DFT-r2SCAN run on CuAgAl2Se4 (I-4) finished: longitudinal sound speed in the polycrystalline material = 4.486 km/s, shear sound speed (polycrystalline) = 2.219 km/s, θ_D^el = 260.6 K
DFT-PBEsol run on CsHg2TlTe2Se2 (C2, No. 5) finished: longitudinal sound speed in the polycrystalline material = 1.821 km/s, shear sound speed (polycrystalline) = 0.971 km/s, θ_D^el = 97.04 K
DFT-HSE06 run on HfTiIr2 (Imma, No. 74) finished: longitudinal sound speed in the polycrystalline material = 4.601 km/s, shear sound speed (polycrystalline) = 2.262 km/s, θ_D^el = 299.7 K
DFT-PBEsol run on Ca2Ga3Si (Cm, No. 8) finished: longitudinal sound speed in the polycrystalline material = 4.791 km/s, shear sound speed (polycrystalline) = 2.731 km/s, θ_D^el = 331.9 K
DFT-PBEsol run on Y2Hf3TiIr4 (C222) finished: longitudinal sound speed in the polycrystalline material = 4.002 km/s, shear sound speed (polycrystalline) = 1.686 km/s, θ_D^el = 207.1 K
DFT-PBEsol run on Hf2Zr4GaSb2 (Amm2, No. 38) finished: longitudinal sound speed in the polycrystalline material = 4.843 km/s, shear sound speed (polycrystalline) = 2.688 km/s, θ_D^el = 322.8 K
PET-OMat-S (machine-learned potential) run on NbFe4Co (F-43m, No. 216) finished: longitudinal sound speed in the polycrystalline material = 5.836 km/s, shear sound speed (polycrystalline) = 3.116 km/s, θ_D^el = 449.2 K
PET-OMAD-S (machine-learned potential) run on Nb4SnSe8 (F-43m, No. 216) finished: longitudinal sound speed in the polycrystalline material = 3.701 km/s, shear sound speed (polycrystalline) = 1.705 km/s, θ_D^el = 202.8 K
SevenNet-l3i5 (machine-learned potential) run on MnCoPtAl (F-43m) finished: longitudinal sound speed in the polycrystalline material = 4.419 km/s, shear sound speed (polycrystalline) = 1.496 km/s, θ_D^el = 213.5 K
DFT-r2SCAN run on Ba2RuZnO6 (I4/mmm, No. 139), on the lattice of Sr2RuZnO6 finished: longitudinal sound speed in the polycrystalline material = 6.492 km/s, shear sound speed (polycrystalline) = 3.390 km/s, θ_D^el = 490.3 K
PET-OMAD-S (machine-learned potential) run on zinc-blende SiGe, at 6 GPa finished: longitudinal sound speed in the polycrystalline material = 6.272 km/s, shear sound speed (polycrystalline) = 3.333 km/s, θ_D^el = 409.7 K
PET-OMat-S (machine-learned potential) run on ScLaNi4 (F-43m, No. 216) finished: longitudinal sound speed in the polycrystalline material = 4.659 km/s, shear sound speed (polycrystalline) = 2.230 km/s, θ_D^el = 301.7 K
MACE-MPA-0 (machine-learned potential) run on Rh3Au (Pm-3m, No. 221) finished: longitudinal sound speed in the polycrystalline material = 4.826 km/s, shear sound speed (polycrystalline) = 2.533 km/s, θ_D^el = 342.0 K
MACE-MPA-0 (machine-learned potential) run on cubic perovskite lead metagermanate finished: longitudinal sound speed in the polycrystalline material = 5.635 km/s, shear sound speed (polycrystalline) = 3.102 km/s, θ_D^el = 449.8 K
vdW-DF2 run on TiTcPtAl (F-43m, No. 216) finished: longitudinal sound speed in the polycrystalline material = 5.633 km/s, shear sound speed (polycrystalline) = 3.145 km/s, θ_D^el = 416.6 K
DFT-PBEsol run on MgGeAsP (I2_12_12_1, No. 24) finished: longitudinal sound speed in the polycrystalline material = 5.214 km/s, shear sound speed (polycrystalline) = 2.748 km/s, θ_D^el = 320.7 K